Task: estimate the r2SCAN meta-GGA result for Ti₆Fe₅Al (space group Immm).
Answer: conventional cell volume (24 atoms) 316.8 Å³ and volume per atom 13.20 Å³

Task: estimate the r²SCAN+rVV10 result for SiB6CP6 (space group R3m).
Answer: conventional cell volume (hexagonal axes, 84 atoms) 962.6 Å³ and volume per atom 11.46 Å³

Q: What does r2SCAN meta-GGA give for Co₃C₂ (space group Pnma)?
A: The conventional cell volume (Z = 4) is 163.2 Å³.

Q: What does DFT (PBE) give for Rh2MnSi (space group Fm-3m)?
A: The conventional cell volume (Z = 4) is 214.1 Å³.

Q: What does PET-OMat-S (machine-learned potential) give for Mg2Cr2O7 (space group C2/m)?
A: The conventional cell volume (Z = 2) is 267.4 Å³.

Q: What does r2SCAN meta-GGA give for Y₂MgAu₃Al₄ (space group P-4m2)?
A: The conventional cell volume (Z = 1) is 198.0 Å³ and the volume per atom is 19.80 Å³.

Q: What does HSEsol give for RbBa₂P₅O₁₅ (space group Pc)?
A: The conventional cell volume is 684.0 Å³, the number of formula units Z is 2 and the volume per atom is 14.87 Å³.

Task: estimate the MACE-MPA-0+D3(BJ) (machine-learned potential) result for monoclinic HfO₂ (space group P2₁/c).
Answer: conventional cell volume 138.8 Å³ and number of formula units Z 4

Q: What does r2SCAN meta-GGA give for In₆MoO₁₂ (space group R-3)?
A: The conventional cell volume (hexagonal axes, 57 atoms) is 700.5 Å³.

Q: What does r²SCAN+U give for PbNi₃O₄ (space group P4/nmm)?
A: The conventional cell volume (Z = 2) is 209.3 Å³.

Q: What does DFT-LDA give for Co₂N (space group Pnnm)?
A: The conventional cell volume (6 atoms) is 51.61 Å³.

Q: What does PET-MAD-S 1.6 (machine-learned potential) give for LaZnSi (space group I41md)?
A: The conventional cell volume is 271.0 Å³, the number of atoms in the cell is 12 and the volume per atom is 22.59 Å³.

Task: estimate the r2SCAN meta-GGA result for Y6Te2S (space group C2/m) (remark: doubtful: the cell's symmetry or starting geometry may have kept it from a lower structure).
Answer: conventional cell volume 547.2 Å³ and number of formula units Z 2

Task: estimate the DFT (PBEsol) result for Ag₅In (space group C2/m).
Answer: conventional cell volume (Z = 2) 208.5 Å³

Q: What does SevenNet-l3i5 (machine-learned potential) give for InAg₇O₄ (space group P2/m)?
A: The conventional cell volume (Z = 1) is 227.9 Å³.

Q: What does r2SCAN meta-GGA give for NaRbSeO4 (space group I-4)?
A: The conventional cell volume (14 atoms) is 303.5 Å³ and the volume per atom is 21.68 Å³.